Simulation summary

## Al1 Br8 Cu2 (P-1, #2)
r²SCAN+rVV10 results
shortest Cu–Br bond length: 2.36 Å
shortest Al–Br bond length: 2.45 Å

## F12 Li4 Na1 Zn3 (Im-3, #204)
r2SCAN results
shortest Zn–F bond length: 1.91 Å
shortest Li–F bond length: 1.97 Å
shortest Na–F bond length: 2.67 Å